Computed values

intermetallic LaCu2Ga (space group P6_3/mmc)
functional: r2SCAN meta-GGA
quadrupole coupling size (Cu): 32.4 MHz
highest NQR line (Cu): 16.2 MHz
field gradient Vzz (Ga): 4.08 ×10²¹ V/m²
field gradient's asymmetry (Ga): 0.00
quadrupole coupling size (Ga): 16.9 MHz
highest NQR line (Ga): 8.43 MHz

BaNi2Ge2 (barium nickel germanide) (space group I4/mmm)
functional: r2SCAN meta-GGA
quadrupole coupling size (Ni): 3.24 MHz
highest NQR line (Ni): 1.62 MHz
field gradient Vzz (Ge): 7.87 ×10²¹ V/m²
field gradient's asymmetry (Ge): 0.00
quadrupole coupling size (Ge): 37.3 MHz
highest NQR line (Ge): 6.22 MHz

Ni8AlGe2 (space group C2/m)
functional: r2SCAN meta-GGA
quadrupole coupling size (Ge): 31.1 MHz
highest NQR line (Ge): 4.96 MHz

CoAlIrO6 (cobalt aluminum iridium oxide) (space group P-31c)
functional: r²SCAN+U
quadrupole coupling size (Al): 2.15 MHz
highest NQR line (Al): 0.601 MHz
field gradient Vzz (O): 6.22 ×10²¹ V/m²
field gradient's asymmetry (O): 0.17
quadrupole coupling size (O): 3.85 MHz
highest NQR line (O): 1.15 MHz

intermetallic LaCu2 (space group P6/mmm)
functional: r2SCAN meta-GGA
quadrupole coupling size (Cu): 31.8 MHz
highest NQR line (Cu): 15.9 MHz

intermetallic LaZn2Ga5 (space group Immm)
functional: r2SCAN meta-GGA
quadrupole coupling size (Zn): 5.86 MHz
highest NQR line (Zn): 1.72 MHz

Hf3N (hafnium nitride) (space group R-3c)
functional: r2SCAN meta-GGA
quadrupole coupling size (N): 0.132 MHz
highest NQR line (N): 0.099 MHz

intermetallic Zr2CuZn3 (space group P6_3/mmc)
functional: r2SCAN meta-GGA
quadrupole coupling size (Cu): 9.26 MHz
highest NQR line (Cu): 4.63 MHz
field gradient Vzz (Zn): 3.24 ×10²¹ V/m²
field gradient's asymmetry (Zn): 0.01
quadrupole coupling size (Zn): 9.56 MHz
highest NQR line (Zn): 2.87 MHz

intermetallic HfTi2Pd9 (space group P4/mmm)
functional: r2SCAN meta-GGA
quadrupole coupling size (Ti): 2.47 MHz
highest NQR line (Ti): 0.530 MHz

LaMgSi (lanthanum magnesium silicide) (space group Pnma)
functional: r2SCAN meta-GGA
quadrupole coupling size (Mg): 3.27 MHz
highest NQR line (Mg): 0.905 MHz
field gradient Vzz (Si): 3.08 ×10²¹ V/m²
field gradient's asymmetry (Si): 0.22

CuMnSnSe4 (copper manganese tin selenide) (space group Imma)
functional: r2SCAN meta-GGA
quadrupole coupling size (Mn): 5.61 MHz
highest NQR line (Mn): 1.67 MHz
field gradient Vzz (Sn): -2.84 ×10²¹ V/m²
field gradient's asymmetry (Sn): 0.34

Ba3ScTa2O9 (barium scandium tantalum oxide) (space group P-3m1)
functional: r2SCAN meta-GGA
quadrupole coupling size (Ta): 84.4 MHz
highest NQR line (Ta): 18.1 MHz